When SrPtBi (No. 187) is calculated with r²SCAN+rVV10, the reflectance (450 nm) is 45 %, the reflectance (550 nm) is 37 %, the reflectance (633 nm) is 32 % and the reflectance (650 nm) is 32 %.
When Sr3Zn2Sn4 (No. 12) is calculated with DFT-r2SCAN, the interband ε2 (3 eV) is 13 and the interband ε2 (5 eV) is 5.5.
When free holes in BaCdSbF (No. 129) is calculated with HSE06+SOC, the highest power factor over relaxation time (with a coefficient of at least 100 microvolt per K, 600 K) is 12 ×10¹⁰ W/(m K² s) and the highest power factor over relaxation time (with a coefficient of at least 100 microvolt per K, 900 K) is 29 ×10¹⁰ W/(m K² s).
We ran DFT-HSE06 on CaHg3Se4 (P-43m) and found that its computed band gap is 0.92 eV.
We ran r²SCAN with HSE06 band edges on a sulfur-on-selenium antisite in CuAlSeS (No. 24) (at the chemical potential limit most favorable to the defect) and found that its formation energy with Fermi level at valence band top (charge 0) is 0.02 eV, its formation energy with Fermi level at valence band top (charge -1) is 3.12 eV and its formation energy with Fermi level at valence band top (charge -2) is 5.45 eV.
We ran DFT-r2SCAN on a-Ni-Pt-B-P (31 at.% Pt, 18 at.% B and 7 at.% P, balance Ni) (remark: a learned potential made the glass) and found that its density is 12.8 g/cm³.
When Zr4Co2AsP (No. 6) is calculated with DFT-r2SCAN, the shear modulus is 83.7 GPa, the Young's modulus is 210 GPa, the Poisson ratio is 0.25, the density is 7.10 g/cm³, the hydrostatic bulk modulus is 142 GPa and the universal anisotropy index is 0.25.
When SrMo2O4(AsO4)2 (No. 14) (calculated at 600 K) is calculated with DFT-r2SCAN, the median speed (heat carriers along the best direction) is 1.6 km/s and the median lifetime (heat carriers along the best direction) is 0.82 ps.
When CaAuO2 (No. 12) is calculated with DFT-HSE06, the electronic permittivity is 5.96, the refractive index is 2.44, the birefringence is 0.580, the reflectance below the gap is 0.175 and the electronic polarisability is 8.36 Å³ per formula unit.
When K2SrAu4 (No. 166) is calculated with r²SCAN+rVV10, the density is 8.62 g/cm³, the cohesive energy is 3.16 eV/atom and the states at Fermi level is 0.247 per eV per atom.
When FeRuO4 (I41md) is calculated with r²SCAN+U, the formation energy is -1.39 eV per atom.
When IrSn (No. 14) is calculated with DFT-PBEsol, the formation energy is -0.08 eV per atom.
We ran DFT-HSE06 on Be7Si11C4N14 (No. 26) and found that its computed band gap is 5.02 eV.
We ran r²SCAN+rVV10 on Cu2Ga2Se7Cl8 (C2/c) and found that its electron effective mass is 3.50 electron masses.
We ran r²SCAN+U on NaFeO2 (No. 122) and found that its density is 3.42 g/cm³ and its energy above competing phases is 13 meV/atom. When NaFeO2 (phase not stated) is measured, the density is 4.05 g/cm³.
When SrIn2I8 (No. 97) is calculated with r²SCAN+rVV10, the mass that the first step gives off as I is 28.6 %.
When La2MgN (No. 160) is calculated with r²SCAN+rVV10, the reflectance (450 nm) is 40 %, the reflectance (550 nm) is 55 %, the reflectance (633 nm) is 58 % and the reflectance (650 nm) is 60 %.
We ran DFT-PBEsol on ZrNbGa4 (No. 191) and found that its formation energy is -0.30 eV per atom.
When FePdSbO5 (No. 10) is calculated with r²SCAN+U+rVV10, the volume is 11.4 Å³ per atom.
We ran DFT-HSE06 on AgC2N3 (No. 62) ((001)-plane biaxial strain: -3%) and found that its computed band gap is 4.57 eV.
We ran r²SCAN shifted to the HSE06 gap+SOC on InAtBr2 (No. 12) and found that its refractive index at long wavelengths is 2.25, its electronic permittivity is 5.08, its refractive index at 589 nm is 2.59, its birefringence at long wavelengths is 0.247, its birefringence at 589 nm is 0.598 and its onset of direct absorption at 1 per μm is 2.06 eV.
We ran r²SCAN+rVV10 on AgInBi2 (No. 123) and found that its absorption of a small sphere in water (400 to 700 nm) is 8.7 μm²/μm³ and its absorption of a small sphere in water (700 to 1350 nm) is 3.8 μm²/μm³.
When melt-quenched amorphous titanium niobium tantalum oxide (Nb/(Ti+Nb+Ta) = 0.36, Ta/(Ti+Nb+Ta) = 0.21) is calculated with r²SCAN+rVV10 (remark: a learned potential made the glass), the density is 5.075 g/cm³, the Young's modulus is 103.189 GPa, the mean coordination of the cations is 5.724, the mean bond length is 1.961 Å and the formation energy is -3.062 eV/atom.
We ran DFT-r2SCAN on RbNaTeF6 (P312) and found that its mean Bader basin volume (Rb) is 28.0 Å³, its mean Bader basin volume (Na) is 8.3 Å³, its mean Bader basin volume (Te) is 13.5 Å³ and its mean Bader basin volume (F) is 18.6 Å³.
We ran DFT-HSE06 on Sr3MnBr8 (No. 21) and found that its computed least direct gap is 4.94 eV.
When Ge2SiAs3 (No. 12) is calculated with r²SCAN+rVV10, the electrons per atom (filled shells, As 4p) is 3.4 and the band centre from the valence band top (filled shells, As 4p) is -3.33 eV.
When ScFe6Ge4 (01-12) (No. 166) (terminated by Ge over 2 Fe) is calculated with DFT-r2SCAN, the surface energy is 1.41 J/m².
We ran DD-RSH-CAM on lithium at the zinc position in ZnGa2S4 (No. 111) (remark: further charges may be stable) and found that its transition level above valence band (0/-1) is 0.86 eV and its transition level below conduction band (0/-1) is 2.89 eV.
We ran r²SCAN+D3(BJ) on ScZr3 (Pmm2) and found that its volume is 23.2 Å³ per atom.
We ran DFT-r2SCAN on Ga2NAs (P3m1) (+1.5% biaxial strain in the (11-20) plane, other dimensions held) and found that its mean distance to the nearest neighbour is 2.127 Å, its shortest distance from N to its first shell of neighbours is 1.953 Å and its longest distance from N to its first shell of neighbours is 2.184 Å.
When LiRuF4 (P21/c) is calculated with DFT-r2SCAN, the hole mass (along c) is 11 m_e and the hole mass (along b) is 12 m_e.
When C6H8O3 (No. 14) is calculated with r²SCAN+SOC, the valence spin splitting is 0.00 meV, the valence spin splitting coefficient α is 0.00 eV Å, the conduction spin splitting is 0.00 meV and the conduction spin splitting coefficient α is 0.00 eV Å.